First-principles data

With r²SCAN, we obtain for BaRhCu in P-6m2 a cell volume V (3 atoms) of 71.73 Å³ and a volume per atom of 23.91 Å³.

With r²SCAN-L, we obtain for ScZnBi in I4/mmm a cell volume V of 280.3 Å³ and a number of formula units Z of 4.

Calculations on Li2Zn3Al3 in F-43m with r²SCAN yield a cell volume V of 1125 Å³, a number of atoms in the cell of 64 and a volume per atom of 17.58 Å³.

Calculations on TiIr4Al5 in P4/mmm with HSE06 yield a cell volume V of 138.8 Å³ and a number of formula units Z of 1.